## UOAt (space group P4/nmm)
r2SCAN+rVV10 shifted to the HSE06 gap results
n∞: 2.59
high-frequency dielectric constant ε∞: 6.69
refractive index n (λ = 589 nm): 2.86
static electronic birefringence: 0.263
birefringence at 589 nm: 0.045
photon energy at which the direct absorption coefficient reaches 1 μm⁻¹: 1.65 eV

## Mg2HfZrN4 (space group P2/m)
r2SCAN shifted to the HSE06 gap results
n∞: 2.65
high-frequency dielectric constant ε∞: 7.00
refractive index n (λ = 589 nm): 2.83
static electronic birefringence: 0.210
birefringence at 589 nm: 0.249
photon energy at which the direct absorption coefficient reaches 1 μm⁻¹: 3.18 eV